DFT results

compound  symmetry  case  functional  remark  result
triclinic Ca4Al2(CO3)(OH)12·5H2O  P1, #1  -  HSE06  -  computed minimum vertical gap between the valence and conduction bands 6.52 eV; computed E_gap with SO coupling 6.50 eV
amorphous Si15Ge5Te45S35  -  -  r²SCAN+rVV10  a learned potential made the glass; the alloy has partly unmixed  mass density 3.93 g/cm³
tetragonal NiPd5As (nickel palladium arsenide)  P4/mmm, #123  -  r²SCAN  -  3d-projected local density of states at the Fermi level per eV per nickel atom 0.82; 4d-projected local density of states at the Fermi level per eV per palladium atom 0.20; 4s-projected local density of states at the Fermi level per eV per arsenic atom 0.051; 4p-projected local density of states at the Fermi level per eV per arsenic atom 0.29
orthorhombic intermetallic Sc2Pd3Pt3  Pmmm, #47  -  r²SCAN  metallic, and in good metals electrons carry most of the heat  Pugh ratio (K/G) 2.43; longitudinal sound velocity v_L 4.69 km s⁻¹; sound velocity v_T (shear mode) 2.42 km s⁻¹; Debye sound velocity v_D 2.71 km s⁻¹; θ_Debye 322 K; minimal lattice thermal conductivity (k_min) 0.84 W/m·K
orthorhombic GdZr2F11 (gadolinium zirconium fluoride)  Ibam, #72  -  r²SCAN  -  ⟨V_Bader⟩(Gd) 13.9 Å3; ⟨V_Bader⟩(Zr) 9.7 Å3; ⟨V_Bader⟩(F) 14.7 Å3
monoclinic Hg2BrF  Cm, #8  -  r²SCAN+rVV10  -  V_zz(Br) 22.5 ×10²¹ V/m²; η of the EFG at Br 0.23; magnitude of e²qQ/h at the Br site 168 MHz; highest Br NQR frequency 84.6 MHz; V_zz(F) 9.38 ×10²¹ V/m²; η of the EFG at F 0.43
hexagonal intermetallic YbIn2  P6_3/mmc, #194  -  r²SCAN  -  TCR at room temperature 0.34 % per K; ρ(77 K) 4.1 μΩ·cm; lowest 8 nm nanowire resistivity among the three axes at room temperature 49 μΩ·cm; current-weighted electron mean free path at room temperature 24 nm; transport relaxation time τ_tr (Drude model, 300 K) 43 fs; electron thermal conductivity k_e at room temperature (WF law) 37 W/m·K
orthorhombic BiIn2S4 (bismuth indium sulfide)  Imma, #74  (110) face, S termination above BiInS2 and, on the other side, In termination above S  r²SCAN+rVV10  -  average surface energy 0.40 J/m2; average tensile surface stress (τ_11 + τ_22)/2 0.8 N/m
hexagonal intermetallic SrAu3Ga  P6_3/mmc, #194  -  r²SCAN  -  ħω_p (intraband, unscreened) 4.65 eV; energy of the lowest plasmon mode 10.99 eV; −ε′/ε″ (633 nm) 0.36; solar-weighted absorptance of an optically thick sample 34 %; visible light transmittance of a 10 nm film 24 %; hyperbolic bandwidth 0.00 eV
rhombohedral Y8Sn3Te4Se  R-3m, #166  -  r²SCAN+rVV10  -  abs. cross section per particle volume (small sphere in water, 400–700 nm) 16 μm²/μm³; abs. cross section per particle volume (small sphere in water, 700–1350 nm) 7.3 μm²/μm³
TiO2(101) (P4_2/mnm)/PbBr2(001) heterostructure  -  -  r²SCAN+rVV10 with HSE06 band edges  -  barrier height for holes going from the film to the substrate -0.34 eV
orthorhombic YFeO3  Pnma, #62  temperature: 600 K  r²SCAN+U  -  κ_ph 3.0 W/m·K; lattice thermal conductivity κ_pure of isotopically pure material 3.0 W/m·K; κ_ph with boundary scattering for 100 nm grains 2.6 W/m·K; lattice thermal diffusivity 0.88 mm²/s; heat capacity at constant volume (C_v) 3.44 MJ/(m³ K); heat-capacity-weighted mean anharmonic linewidth relative to frequency (%) 5.4